r2SCAN meta-GGA run on Ga6 Pt1 Sr1 (P4/mmm, No. 123) finished: unit cell volume = 155.4 Å³, number of atoms in the cell = 8
PW91 run on Hg2 S1 Se1 (R-3m, No. 166) finished: unit cell volume (hexagonal axes) = 278.2 Å³, number of formula units Z = 3, volume per atom = 23.18 Å³